* AgCd2AlSe2S2 (Cm): strained cells' stresses (r2SCAN+rVV10) longitudinal modulus used as AMSET input 73 GPa
* stannite Cu₂CdSiTe₄: strained cells' stresses (r2SCAN+rVV10) longitudinal modulus used as AMSET input 88 GPa
* V₂O₅ (Cc), temperature: 900, bands: hse06, carriers: electrons, doping: 19: strained cells' stresses (r2SCAN+rVV10) longitudinal modulus used as AMSET input 83 GPa